First-principles data

crystal; space group; functional; lowest zone-centre optic mode frequency (negative when imaginary) [cm^-1]; average linear CTE at 300 K [ppm/°C]; Grüneisen constant γ at 300 K; heat capacity Cp at 300 K [J/(mol K)]; 298.15 K entropy [J/(mol K)]
Li2MgPb; Fm-3m; LDA; 136.7; 30.87; 1.617; 94.64; 128.88